Computed values

| compound | space group | theory | result |
|---|---|---|---|
| Bi12O20Ti | I23 | HSE06+D3 | unit-cell volume 1018 Å³; number of formula units Z 2 |
| Ga2Ni | P4/mmm | r²SCAN | unit-cell volume 44.78 Å³; number of atoms in the cell 3 |
| Co3Ga4Pd | Pmmm | r²SCAN | cell volume (8 atoms) 100.2 Å³ |
| Hf2InN | P63/mmc | PBEsol | cell volume 130.8 Å³; number of formula units Z 2 |
| SeSn4Te3 | C2/m | LDA | unit cell volume (16 atoms) 473.5 Å³ |
| NiSc3Zn2 | P2/m | MACE-MPA-0 (machine-learned potential) | volume of the conventional unit cell (6 atoms) 106.1 Å³ |
| Ag2BaHfS4 | I222 | r²SCAN | cell volume 404.3 Å³; number of atoms in the cell 16 |
| GeMo3Si2 | P4/mmm | r²SCAN | unit-cell volume 85.68 Å³; number of formula units Z 1 |
| La3Ag3AuSn4 | Cm | PET-MAD-S 1.6 (machine-learned potential) | cell volume V 555.9 Å³; number of formula units Z 2; volume per atom 25.27 Å³ |
| potassium hexafluoroaurate (KAuF6) | R-3 | BEEF-vdW | cell volume (hexagonal axes, Z = 3) 390.5 Å³; volume per atom 16.27 Å³ |
| tetragonal scheelite bismuth vanadate | - | HSEsol | unit cell volume 295.7 Å³; number of atoms in the cell 24 |
| wolframite-type nickel tungstate | - | r2SCANh | cell volume V (12 atoms) 126.8 Å³ |
| Br6K3Tl | P21/c | r2SCAN+rVV10 | unit-cell volume (Z = 2) 681.2 Å³ |
| Cd3Te4Zn | P-43m | PET-MAD-S 1.6 (machine-learned potential) | volume of the unit cell 267.2 Å³; number of formula units Z 1 |
| Sn3Sr4Tl | Pmm2 | r²SCAN | cell volume (Z = 1) 282.0 Å³; volume per atom 35.25 Å³ |
| Li2TeIBr5 | Cm | HSE06+D3 | volume of the unit cell 538.5 Å³; number of atoms in the cell 18; volume per atom 29.92 Å³ |